Q: What does LDA give for orthorhombic BS (space group Fmm2)?
A: The conventional cell volume (16 atoms) is 211.6 Å³.

Task: estimate the SevenNet-0 (machine-learned potential) result for rhombohedral Mn3HgS2Se2 (space group R3m) (remark: not the ground state).
Answer: conventional cell volume (hexagonal axes, Z = 3) 611.7 Å³

Task: estimate the r2SCAN+rVV10 result for trigonal Rb2Tl4O7 (space group P-31m).
Answer: conventional cell volume 220.2 Å³, number of formula units Z 1 and volume per atom 16.94 Å³

Task: estimate the r2SCAN+D4 result for cubic RhAsTe (space group P2_13).
Answer: conventional cell volume (Z = 4) 236.0 Å³

Q: What does r²SCAN give for trigonal SrAl2Si2 (space group P-3m1)?
A: The conventional cell volume is 113.2 Å³, the number of atoms in the cell is 5 and the volume per atom is 22.64 Å³.

Q: What does r2SCAN+rVV10 give for CaO (space group Pm-3m)?
A: The conventional cell volume is 24.20 Å³ and the number of formula units Z is 1.

Q: What does r2SCAN+rVV10 give for willemite-II Si3N4?
A: The conventional cell volume is 266.5 Å³ and the number of formula units Z is 4.

Q: What does r²SCAN give for hexagonal Mg4PBr5 (space group P-62m)?
A: The conventional cell volume (10 atoms) is 281.6 Å³ and the volume per atom is 28.16 Å³.